Compound  Space group  System  Theory  Remark  Result
δ-Pd2Al3  P-3m1  +2.25% shear strain between [0001] and [11-20]  r²SCAN  -  near-Fermi-level density of states (DOS, window half-width ≈ 0.2 eV) 0.213 states/eV per atom; strain-induced change in total energy 1.752 meV/atom; σ$_{shear}$ 1.580 GPa
AsAu$_{5}$Mg  P4/mmm, no. 123  fixed MgPt$_{5}$As cell  r²SCAN+D3(BJ)  doubtful  near-Fermi-level density of states (DOS, window half-width ≈ 0.2 eV) 0.246 states/eV per atom